Calculated properties

r2SCAN+rVV10 predicts that CaLa2P (R-3m, No. 166) has a number of interstitial electrons per formula unit of 0.13.